Computed values

formula & symmetry & theory & result \\
\hline
Ag3InF6 & R-3c & DFT (r2SCAN) & Bader partial charge averaged over Ag sites 0.79 e; Bader partial charge averaged over In sites 2.17 e; Bader partial charge averaged over F sites -0.76 e \\
orthorhombic LaInSe2 & Amm2 & r2SCAN+rVV10 & Bader partial charge averaged over La sites 1.72 e; Bader partial charge averaged over In sites 0.54 e; Bader partial charge averaged over Se sites -1.13 e \\